Crystal & Symmetry & Theory & Lowest optical phonon at the zone centre (negative if imaginary) [cm⁻¹] \\
\hline
Cs$_{2}$AlBr$_{5}$ & P4/mmm & PET-MAD-S 1.6 (machine-learned potential) & -125.6 \\
WHfSe$_{3}$Te & P3m1 & rVV10 & 11.63 \\